Simulation summary

crystal, symmetry, functional, conventional cell volume [Å³], number of atoms in the cell
Hf₂AlSi₂, "Immm, #71", PBEsol, 164.1, 10
PbSn₄S₅, "I4/mmm, #139", r²SCAN, 496.7, 20